Q: What does r2SCAN give for CaCdZnS3 (space group Cm)?
A: The hole eff. mass (directional harmonic avg.) is 0.712 m_e.

Q: What does r²SCAN with HSE06 band edges give for the point defect Ba_{C} in 4H-silicon carbide (2b site (1/3, 2/3, 0.44), under the growth conditions most favorable for the defect) (remark: further charges may be stable)?
A: The E_form at the VBM (q = -2) is 19.14 eV.

Task: estimate the AM05 result for Fe2Co (space group I4/mmm).
Answer: net magnetic moment μ 2.30 μB per atom

Q: What does r²SCAN + SOC give for CuAuTeSe3 (space group P2_1/m) (remark: The undoped crystal's own electrons and holes change the coefficient by 10 μV/K or more up to 10¹⁹ per cm³ at 300 K, up to 10²⁰ at 600 K and up to 10²⁰ at 900 K, and the second set's often at heavier doping and lower temperature too. Those values, of which some even have their sign reversed, hang on the gap, and on giving electrons and holes the same relaxation time. r2SCAN usually makes a gap too narrow. HSE06 gives these bands a gap of 0.37 eV)?
A: The Seebeck coefficient S of the undoped material at 600 K is -13 uV/K and the Seebeck coefficient S of the undoped material at 900 K is -24 uV/K.

Q: What does r2SCAN give for CeOs2B2 (space group Fddd)?
A: The C11 is 284 GPa, the C12 is 132 GPa, the C13 is 177 GPa, the C22 is 299 GPa, the C23 is 73.8 GPa and the C33 is 242 GPa.

Task: estimate the linear response in r²SCAN result for CaMgB4 (space group P6/mmm) (spin-orbit: if heavy).
Answer: EPC constant λ 0.79

Q: What does optB88-vdW give for BaPd3Ga4 (space group P4/mmm)?
A: The density of states within about 0.4 eV of the Fermi energy is 0.450 states/eV per atom.

Q: What does HSE06+D3 give for C2H6Zn (space group P2_1/c) (2 GPa) (remark: doubtful)?
A: The hole eff. mass (directional harmonic avg.) is 1.896 m_e.

Q: What does r2SCAN give for HfTaN (space group P4/nmm)?
A: The bulk resistivity at room temperature is 27.0 μΩ cm.

Q: What does HSE06 give for Hg2Zn3S2Te3 (space group R3m)?
A: The volume is 27.7 Å3/atom.

Q: What does r2SCAN give for MgB(10-11) (space group R-3m) (top layer Mg, then Mg)?
A: The E_vac − EF is 3.33 eV.

Task: estimate the r²SCAN shifted to the HSE06 gap result for Cu2ZnO4 (space group Pbcm).
Answer: calculated onset energy in excess of the band gap Eg 0.36 eV, direct absorption edge (α = 10 μm⁻¹) 2.24 eV, linear absorption coefficient (direct transitions, 589 nm) 1.8 per μm and ideal solar cell efficiency η (thickness L = 0.5 μm, direct absorption) 19.2 %

Task: estimate the HSE06 result for Ga2GeSe (space group I-42d) (6 GPa) (remark: without LO-TO splitting).
Answer: highest optical phonon frequency at Γ 324 cm-1

Task: estimate the r²SCAN+rVV10 result for BaSrPtAl (space group R3m).
Answer: orbital-resolved DOS at EF for Ba 5d (eV⁻¹ per Ba atom) 0.81, orbital-resolved DOS at EF for Sr 4d (eV⁻¹ per Sr atom) 0.54, orbital-resolved DOS at EF for Pt 5d (eV⁻¹ per Pt atom) 0.21 and orbital-resolved DOS at EF for Al 3p (eV⁻¹ per Al atom) 0.72

Q: What does r2SCAN give for Pd5Pt2Ga3 (space group C2/m)?
A: The Fermi-level density of states is 0.28 per eV per atom.

Q: What does HSE06 give for NbRhNi (space group I4mm) (lattice fixed to that of NbRhAu)?
A: The density of states within about 0.2 eV of the Fermi energy is 0.390 states/eV per atom and the mean magnitude of the group velocity on the Fermi surface is 4.233 10⁵ m/s.

Task: estimate the r2SCAN result for MoMn2Al (space group Fm-3m) (-4.5% biaxial strain parallel to (001)) (remark: doubtful; without LO-TO splitting).
Answer: highest optical phonon frequency at Γ 333 cm-1

Q: What does r2SCAN give for Pd12Au6In (space group R-3)?
A: The mean Bader effective charge QB of Pd is -0.02 e, the mean Bader effective charge QB of Au is -0.11 e and the mean Bader effective charge QB of In is 0.89 e.

Q: What does HSE06 give for the point defect Au_{Ge} in Hf3Ge2 (space group P4/mbm) (1 out of 12) (remark: doubtful: it includes the strain energy of another functional's geometry)?
A: The substitutional energy is 1.35 eV.

Q: What does r2SCAN give for KEr2CuSe4 (space group Cmcm) (remark: 4f moments left out)?
A: The net magnetic moment μ is 0.00 μB per atom.

Q: What does r²SCAN+rVV10 give for W7MoSe16 (space group P-6m2)?
A: The shortest Mo–Se bond length is 2.53 angstrom and the shortest W–Se bond length is 2.53 angstrom.

Task: estimate the r²SCAN + SOC result for hole-type charge carriers in CsDyS2 (space group R-3m).
Answer: max. power factor/τ (T = 300 K) 7.5 ×10¹⁰ W/(m K² s), max. power factor/τ (T = 600 K) 29 ×10¹⁰ W/(m K² s) and max. power factor/τ (T = 900 K) 50 ×10¹⁰ W/(m K² s)

Task: estimate the r2SCAN result for DyMnGe (space group Pnma).
Answer: density 8.14 g cm⁻³

Task: estimate the HSE06 result for the point defect Vac_{Ti} in Ca2Ti3O8 (space group C2/m) (4h site at (0, 0.27, 0.5)).
Answer: (+4/+3) thermodynamic transition level below the conduction band edge 3.34 eV

Q: What does r²SCAN+rVV10 give for HfTeSe4 (space group C2/m)?
A: The C44 is 38.4 GPa, the C55 is 26.7 GPa, the C66 is 12.9 GPa, the C15 is -11.3 GPa, the C25 is -2.7 GPa and the C35 is -25.5 GPa.

Task: estimate the r2SCAN result for indium (space group I4_1/acd).
Answer: absorptive part of the interband relative permittivity at 3 eV 4.6 and absorptive part of the interband relative permittivity at 5 eV 1.4

Q: What does r2SCAN give for MnSc2Se4 (space group Fd-3m)?
A: The bulk modulus B is 64 GPa.

Task: estimate the r²SCAN+rVV10 result for PbPaCl6 (space group P-31c).
Answer: conduction-band effective mass 5.00 m_e

Q: What does r²SCAN+rVV10 with HSE06 band edges give for the point defect Se_{Bi} in skippenite (Bi2TeSe2) (space group R-3m)?
A: The E_ZPL (hole capture, initial charge 0) is 0.63 eV, the Franck–Condon relaxation energy on hole trapping by the 0 charge state is 0.48 eV, the average phonon energy for hole capture in charge state 0 is 10 meV, the S (Huang–Rhys, lower bound) for h⁺ capture at q = 0 is 47.1 and the crossing-point barrier for nonradiative multiphonon hole capture by the center in charge state 0 is 0.01 eV.

Q: What does r2SCAN give for Zr2MoSi2 (space group P4/mbm) (shear strain of +1.8% between the [110] and [001] directions)?
A: The calculated band gap is 0.00 eV.

Task: estimate the r2SCAN result for Rh4IrZn5 (space group P4/mmm).
Answer: σ_abs/V for a small spherical nanoparticle in water at λ = 400–700 nm 21 μm²/μm³ and σ_abs/V for a small spherical nanoparticle in water at λ = 700–1350 nm 6.4 μm²/μm³

Task: estimate the r²SCAN with HSE06 band edges result for the point defect N_{S} in sulvanite-type copper tantalum sulfide (in the growth limit that most favours this defect) (remark: further charges may be stable).
Answer: midgap formation energy 2.25 eV